GaRhRu2Sc4 in R-3m, no. 166 was studied in r2SCAN, where its absorptive part of the interband relative permittivity at 0.5 eV equals 58, its absorptive part of the interband relative permittivity at 0.75 eV equals 64, its absorptive part of the interband relative permittivity at 1 eV equals 58, its absorptive part of the interband relative permittivity at 1.25 eV equals 28, its absorptive part of the interband relative permittivity at 1.5 eV equals 18 and its absorptive part of the interband relative permittivity at 2 eV equals 12.
a film of CaTe (100) on Cu2HgSiS4 (110) was studied in r²SCAN+rVV10, where its ideal work of separation equals 0.402 J/m^2, its closest atomic contact across the interface equals 2.69 Å and its interface dipole equals -0.826 eV.
Within r2SCAN, AgHg2GaO4 in I-42m is found to have a calculated band gap of 0.00 eV.
In3SbSe2 in I4/mmm was studied in r²SCAN+rVV10, where its ρλ along the worst axis equals 27.7 ×10⁻¹⁶ Ω m².
NbMgN2 in R-3m, no. 166 was studied in r²SCAN+DMFT at 600 K with no U on the anions, where its ratio of DMFT to DFT optical spectral weight up to 0.5 eV equals 94 %, its daylight transmittance at a film thickness of 10 nm from dynamical mean-field theory equals 69.2 %, its solar absorptance α_s of the smooth metallic surface (DMFT) equals 55 %, its α_DMFT(λ = 633 nm) equals 9.2 per μm, its reflectivity at 633 nm (DMFT) equals 14 % and its band gap in the paramagnetic state (DMFT optics) equals 0.0 eV.
VTiCP in P-6m2, no. 187 was studied in r2SCAN, where its bulk modulus B equals 217 GPa.
Within r²SCAN shifted to the HSE06 gap, Sn2MgCa3 in Ibam, no. 72 is found to have a n_∞ of 3.99, a clamped-ion dielectric permittivity ε(∞) of 15.9, a refractive index at 589 nm of 4.71, a double refraction at long wavelengths of 0.087, a birefringence value (Δn) at λ = 589 nm of 1.882 and an energy at which direct absorption first reaches 1 per micrometre of 0.84 eV.
Sb incorporated on the Ge sublattice in CdAg2GeTe3Se in Cm, no. 8 (Δμ at the growth limit of lowest defect ΔH_f) was studied in r²SCAN+rVV10 with HSE06 band edges, where its energy of defect formation with the Fermi level at the gap centre equals 1.03 eV.
Within r2SCAN, ScY2LaS4 in P2/m, no. 10 is found to have a density of states at the Fermi level of 0.52 per eV per atom.
SnAlZr4 in I422, no. 97 was studied in r2SCAN, where its Re ε_r at 633 nm wavelength equals 3.8 and its optical dielectric constant (imaginary part, 633 nm) equals 18.
Within r²SCAN+D3(BJ), Sn4HfS4Se6 in P3m1, no. 156 is found to have a length of lattice vector a of 3.747 Å, a c lattice constant of 30.55 Å, a theoretical density of 5.612 g/cm3, an average distance from each atom to its closest neighbor of 2.639 Å, a smallest first-neighbour distance of selenium of 2.676 Å and a longest Se–X distance (X = first-shell neighbor) of 2.690 Å.
Bi2B9S9 in P-1, no. 2 was studied in HSE06, where its calculated minimum vertical gap between the valence and conduction bands equals 0.69 eV.
Bi2Pd2ScLa in R3m, no. 160 was studied in PBEsol, where its bulk modulus B equals 87 GPa.
Within r2SCAN, Mg15Si in P-6m2 is found to have an average phonon frequency of the Mg atoms of 184 cm-1 and an average phonon frequency of the Si atoms of 120 cm-1.
MgHg2Se3 in Imm2 was studied in r²SCAN+rVV10, where its hydrostatic pressure coefficient of the energy gap equals 42.1 meV/GPa, its calculated bandgap volume deformation potential α_V equals -2.19 eV, its calculated derivative of the smallest direct gap with respect to ln V equals -2.19 eV and its bulk modulus equals 52.0 GPa.
Within r2SCAN, Mg2AlTaN4 in Pmn21 is found to have a hydrostatic pressure coefficient of the energy gap of 15.9 meV/GPa, a calculated bandgap volume deformation potential α_V of -2.36 eV, a calculated derivative of the smallest direct gap with respect to ln V of -2.43 eV and a bulk modulus of 148 GPa.